DFT results

HSE06 gives the C_N defect in Al2GaN3 (space group No. 9) (site 4a at 0.37 0.41 0.12) a transition level below conduction band (+3/+1) of 4.56 eV, a transition level above valence band (+1/0) of 0.57 eV, a transition level below conduction band (+1/0) of 4.00 eV, a transition level above valence band (0/-1) of 1.56 eV and a transition level below conduction band (0/-1) of 3.01 eV.
HSE06 predicts that the V_Mg defect in Mg4Se6Sn (space group No. 9) (site 4a at 0.15 0.38 0.48) (remark: further charges may be stable) has a transition level below conduction band (+2/0) of 2.03 eV, a transition level above valence band (0/-2) of 1.15 eV and a transition level below conduction band (0/-2) of 1.53 eV.
r2SCAN with HSE06 band edges predicts that the V_Cd defect in CdO6Rb2Se2 (space group No. 166) (remark: further charges may be stable) has a transition level below conduction band (+3/+2) of 5.43 eV, a transition level above valence band (-1/-2) of 2.03 eV and a transition level below conduction band (-1/-2) of 3.42 eV.
r2SCAN with HSE06 band edges predicts that the Al_Sn defect in BiO6SbSn (space group No. 163) (remark: further charges may be stable) has a transition level below conduction band (0/-1) of 3.23 eV.